When LiSn₂I₅ [C2, monoclinic] is calculated with AM05, the unit cell volume (Z = 2) is 639.5 Å³.
When Hf₂Zr₂CN₃ [Pmmm, orthorhombic] is calculated with LDA, the conventional cell volume is 92.90 Å³, the number of formula units Z is 1 and the volume per atom is 11.61 Å³.
When Ba₂CaUO₆ [Fm3̄m, cubic] is calculated with HSE06, the volume of the conventional unit cell is 654.7 Å³ and the number of atoms in the cell is 40.
When GeSnO₄ [Pmn2₁, orthorhombic] is calculated with PBEsol, the cell volume V is 129.5 Å³ and the number of formula units Z is 2.
We ran HSE06 on AcTaO₄ [Cmc2₁, orthorhombic] and found that its unit cell volume (Z = 4) is 340.8 Å³.
When LiNbO3-type lithium metatantalate is calculated with PET-MAD-S 1.6 (machine-learned potential), the unit cell volume (hexagonal axes, 30 atoms) is 314.3 Å³ and the volume per atom is 10.48 Å³.
We ran r2SCAN on Ca2LaGaN [P4/mmm] and found that its cell volume V (5 atoms) is 119.2 Å³ and its volume per atom is 23.84 Å³.
We ran PBEsol on Ru₃Pt₅ [Cmmm, orthorhombic] and found that its unit cell volume is 229.6 Å³ and its number of atoms in the cell is 16.
When ScRh₃In₂ [Cmmm, orthorhombic] is calculated with r2SCAN, the unit cell volume is 196.6 Å³ and the number of atoms in the cell is 12.
When Fe₂Pt₂O₇ [P2₁/c, monoclinic] is calculated with r2SCAN+U, the volume of the conventional unit cell is 471.7 Å³ and the number of atoms in the cell is 44.
When BaZrPd₂Sb₂ [P3̄m1, trigonal] is calculated with r2SCAN, the unit cell volume is 149.7 Å³, the number of formula units Z is 1 and the volume per atom is 24.95 Å³.
When barium zirconium selenide (BaZrSe₃) [I4/mcm, tetragonal] is calculated with PET-MAD-S 1.6 (machine-learned potential), the cell volume V is 569.3 Å³ and the number of formula units Z is 4.